DFT results

Formula & Space group & Functional & Remark & Mean linear thermal expansion coefficient at 300 K [10⁻⁶/K] & experimental value \\
\hline
SiO₂ & Ama2 & r²SCAN & doubtful: two programs disagree under PBEsol & 16.29 & SiO2 (amorphous): linear thermal expansion coefficient = 0.51 10⁻⁶/K (fused quartz tube) \\